Computed values

[rev-vdW-DF2] Sr2CaMgCu4Sb4 (C2/m): mean density of states in a window of roughly ±0.4 eV centred on E_F = 0.121 states/eV per atom
[HSE12s] YTi2Rh2 (I4/mmm), neutral vacancy on the Rh sublattice, supercell size: 25 atoms: mean density of states in a window of roughly ±0.4 eV centred on E_F = 0.850 states/eV per atom
[DFT-PBEsol] ZrMnZn4 (F-43m), neutral O interstitial, 24-atom cell: mean density of states in a window of roughly ±0.4 eV centred on E_F = 0.460 states/eV per atom, spin polarization P close to the Fermi level = -37.79 %, net spin magnetisation per cell = 4.863 Bohr magnetons, highest spin magnetic moment among all atomic sites = 2.231 Bohr magnetons
[OFR2] ReSnTeS2Se (Cm): mean density of states in a window of roughly ±0.4 eV centred on E_F = 0.403 states/eV per atom
[DFT (r2SCAN)] Ti9In3O2 (P-3m1): mean density of states in a window of roughly ±0.4 eV centred on E_F = 0.977 states/eV per atom
[MN15-L] YPd2SiP (I4mm): mean density of states in a window of roughly ±0.4 eV centred on E_F = 0.344 states/eV per atom
[DFT-PBEsol] Cr3WMo2C6 (P3m1): mean density of states in a window of roughly ±0.4 eV centred on E_F = 0.297 states/eV per atom
[HSE12] Fe2CoSi (I-4m2): mean density of states in a window of roughly ±0.4 eV centred on E_F = 0.153 states/eV per atom, spin polarization P close to the Fermi level = 43.16 %, highest spin magnetic moment among all atomic sites = 3.231 Bohr magnetons
[hybrid DFT (HSE06)] V6MoAl (Amm2), substitutional Si impurity at the Al site, substituted fraction x = 1/4: mean density of states in a window of roughly ±0.4 eV centred on E_F = 0.752 states/eV per atom
[hybrid DFT (HSE06)] Ca4Ni4Si3Ge (R3), +3% biaxial strain in the (0001) plane: mean density of states in a window of roughly ±0.4 eV centred on E_F = 0.260 states/eV per atom, total energy per atom referenced to zero strain = 13.88 meV/atom, mean biaxial stress (tension positive) = 3.633 GPa
[DFT (LDA)] Cu9Al4 (P-43m), neutral vacancy on the Al sublattice (11-fold site), supercell size: 52 atoms: mean density of states in a window of roughly ±0.4 eV centred on E_F = 0.229 states/eV per atom
[EV93] HfTa2MoC4 (I-4m2), substitutional Sn impurity at the Ta site (site 1 of 2), 10% Sn-doped: mean density of states in a window of roughly ±0.4 eV centred on E_F = 0.337 states/eV per atom
[optB86b-vdW] Sc2SbBi (P6_3/mmc): mean density of states in a window of roughly ±0.4 eV centred on E_F = 0.294 states/eV per atom
[DFT (LDA)] WHf3S8 (P-6m2): mean density of states in a window of roughly ±0.4 eV centred on E_F = 0.247 states/eV per atom
[DFT (r2SCAN)] Nb3GaC2 (P6_3/mmc): mean density of states in a window of roughly ±0.4 eV centred on E_F = 0.288 states/eV per atom
[optB86b-vdW] WTiC2 (P-6): mean density of states in a window of roughly ±0.4 eV centred on E_F = 0.630 states/eV per atom
[DFT-PBEsol] Mn2AlIn3 (Fmmm): mean density of states in a window of roughly ±0.4 eV centred on E_F = 0.638 states/eV per atom, spin polarization P close to the Fermi level = -20.21 %, VRH shear modulus G = 54.65 GPa, VRH Young's modulus = 135.1 GPa, Γ-point frequency of the computational cell's topmost phonon branch = 303.0 1/cm, highest spin magnetic moment among all atomic sites = 2.167 Bohr magnetons
[DFT (LDA)] Sc3Zn8Al (R3m): mean density of states in a window of roughly ±0.4 eV centred on E_F = 0.681 states/eV per atom
[DFT-PBEsol] La3Co3Bi (P6_3/m): mean density of states in a window of roughly ±0.4 eV centred on E_F = 1.253 states/eV per atom, spin polarization P close to the Fermi level = -42.53 %, highest spin magnetic moment among all atomic sites = 0.908 Bohr magnetons
[DFT-PBEsol] La5Ge2Te (Fmmm): mean density of states in a window of roughly ±0.4 eV centred on E_F = 1.153 states/eV per atom
[optB88-vdW] Ta2WSnS8 (P1), substitutional Se impurity at the S site (site 4 of 8), substituted fraction x = 1/16: mean density of states in a window of roughly ±0.4 eV centred on E_F = 0.357 states/eV per atom
[HSEsol] Ba5Ag2Sn (Fmmm), neutral vacancy on the Ag sublattice (site 1 of 2), supercell size: 32 atoms: mean density of states in a window of roughly ±0.4 eV centred on E_F = 0.800 states/eV per atom
[BEEF-vdW] Ni8Sn2Sb (Immm): mean density of states in a window of roughly ±0.4 eV centred on E_F = 0.770 states/eV per atom
[r2SCAN+SOC] Cu3AsSe4 (I-42m), Mo substituting for As, 1 in 4: mean density of states in a window of roughly ±0.4 eV centred on E_F = 0.328 states/eV per atom
[HSEsol] La8SnBi3Te4 (R-3m), neutral La vacancy (next to 3 Bi and 3 Te), 32-atom cell: mean density of states in a window of roughly ±0.4 eV centred on E_F = 0.243 states/eV per atom
[LAK] In3Ga3NPSb4 (Pmm2): mean density of states in a window of roughly ±0.4 eV centred on E_F = 0.111 states/eV per atom
[DFT-PBEsol] Zn7CuO8 (P4/mmm), under biaxial strain of -2% in the (110) plane: mean density of states in a window of roughly ±0.4 eV centred on E_F = 0.129 states/eV per atom, spin polarization P close to the Fermi level = -10.57 %, highest spin magnetic moment among all atomic sites = 0.294 Bohr magnetons, total energy per atom referenced to zero strain = 6.922 meV/atom, mean biaxial stress (tension positive) = -5.814 GPa
[r2SCAN+SOC] Hf4NbS8Te2 (P3m1): mean density of states in a window of roughly ±0.4 eV centred on E_F = 0.285 states/eV per atom
[r2SCAN+SOC] Hf3Rh2CuGaAl2 (Cm): mean density of states in a window of roughly ±0.4 eV centred on E_F = 0.332 states/eV per atom
[hybrid DFT (HSE06)] YCu6O8 (Fm-3m), neutral vacancy on the O sublattice, supercell size: 60 atoms (remark: doubtful: a missing or small moment may come from starting with too little spin, or none): mean density of states in a window of roughly ±0.4 eV centred on E_F = 0.304 states/eV per atom
[hybrid DFT (HSE06)] 2H-niobium diselenide (P6_3/mmc), substitutional Ti impurity at the Nb site, substituted fraction x = 1/8 (remark: doubtful: the cells may be in different spin or electronic states, so their differences needn't come from the stated change): mean density of states in a window of roughly ±0.4 eV centred on E_F = 0.205 states/eV per atom
[AM05] MoPt2-type WPt2, substitutional In impurity at the Pt site, 25% In-doped: mean density of states in a window of roughly ±0.4 eV centred on E_F = 0.656 states/eV per atom